compound, symmetry, case, method, remark, adsorption energy of H by HSE06 [eV]
ZnIn2S4, I-4, (100)-oriented surface, the study of adsorption in HSE06 (starting from r2SCAN+rVV10's structures), -, 0.09
Ag6AuSn, Pmm2, (001)-oriented surface, the study of adsorption in HSE06 (starting from r2SCAN+rVV10's structures), -, 0.10
HfZr2N4, Cmcm, (001)-oriented surface, the study of adsorption in HSE06 (starting from r2SCAN's structures), at this coverage, -1.23